Within r2SCAN+rVV10, non-crystalline Ta0.63La0.37O2.13 (remark: a learned potential made the glass) is found to have a harmonic specific heat at 100 K of 0.139 J/g·K, a harmonic specific heat at 150 K of 0.198 J/g·K, a harmonic specific heat at 200 K of 0.242 J/g·K, a harmonic specific heat at 250 K of 0.275 J/g·K, a harmonic specific heat at 300 K of 0.300 J/g·K and a harmonic specific heat at 400 K of 0.332 J/g·K. Within r2SCAN+SOC, free carriers (electrons) in cubic NiHg4 (space group Im-3m) (remark: The undoped crystal's own electrons and holes change the coefficient by 10 μV/K or more up to 10²¹ per cm³ at 300 K, up to 10²¹ at 600 K and up to 10²¹ at 900 K, and the second set's often at heavier doping and lower temperature too. Those values, of which some even have their sign reversed, hang on the overlap, and on giving electrons and holes the same relaxation time) is found to have a 600 K Seebeck coefficient when doped to 1e+18 carriers per cubic centimeter of 4 μV K⁻¹, a 600 K Seebeck coefficient when doped to 1e+19 carriers per cubic centimeter of 4 μV K⁻¹, a 600 K Seebeck coefficient when doped to 1e+20 carriers per cubic centimeter of 4 μV K⁻¹ and a 600 K Seebeck coefficient when doped to 1e+21 carriers per cubic centimeter of 7 μV K⁻¹. A vacancy on the Cd sublattice (V(Cd)) in monoclinic Ag2CdSiTeSe3 (space group Cm) (in the growth that favours it most) was studied in r2SCAN+rVV10 with HSE06 band edges, where its defect formation energy E^f for a mid-gap Fermi level equals 0.59 eV. Within r2SCAN+rVV10, C9H4Cl3IO (space group P-1) is found to have a magnitude of the I quadrupole coupling constant of 2200 MHz and a highest nuclear quadrupole resonance frequency of iodine of 660 MHz. trigonal PdTe2(0001) on top of orthorhombic Pd3S(001) was studied in r2SCAN+rVV10, where its shortest distance across the interface equals 2.57 Å and its work function of PdTe2 minus that of Pd3S equals 0.52 eV. tetragonal SrNi2Zn2 (space group I4/mmm) was studied in r2SCAN meta-GGA, where its reflection dip wavelength λ_dip equals 400 nm and its R_min at the reflectivity dip equals 58 %. orthorhombic Si2Te (space group Cmcm) was studied in r2SCAN+rVV10, where its shear elastic modulus equals 21.5 GPa, its elastic modulus (E) equals 54.3 GPa, its Poisson's ratio σ equals 0.26, its density ρ equals 3.93 g cm⁻³, its bulk modulus equals 32.8 GPa and its universal elastic anisotropy (AU) equals 4.3. orthorhombic RhPt3Ge2 (space group Pmc2_1) was studied in r2SCAN meta-GGA, where its electronic density of states at the Fermi level N(EF) equals 0.25 per eV per atom. An O-on-Sn antisite (O(Sn)) in antiperovskite Sr3SnO (in the growth that favours it most) was studied in r2SCAN+rVV10 with HSE06 band edges (remark: further charges may be stable), where its defect formation energy E^f for a mid-gap Fermi level equals 3.03 eV. Within r2SCAN+rVV10, triclinic C12H8AgF3N2O4S (space group P-1) is found to have an average QTAIM charge of Ag of 0.67 e, an average QTAIM charge of C of 0.41 e, an average QTAIM charge of O of -1.33 e, an average QTAIM charge of N of -1.29 e, an average QTAIM charge of H of 0.11 e and an average QTAIM charge of S of 3.50 e. Within r2SCAN with HSE06 band edges, O vacancy in Mg6SnO8 (space group Fm-3m) (site 24e at 0.24 0 0) (remark: further charges may be stable; The perfect crystal gains by a distortion that a defect or a carrier set off in another calculation, so it is probably unstable at 0 K, and these numbers are for the undistorted form) is found to have a no. of unpaired e⁻ (charge +2) of 0.00, a no. of unpaired e⁻ (charge +1) of 1 and a no. of unpaired e⁻ (charge 0) of 0.00. orthorhombic Nb2Pt3 (space group Immm) was studied in r2SCAN meta-GGA, where its elastic constant C11 equals 455 GPa, its elastic constant C12 equals 189 GPa, its elastic constant C13 equals 108 GPa, its elastic constant C22 equals 405 GPa, its elastic constant C23 equals 210 GPa and its elastic constant C33 equals 404 GPa.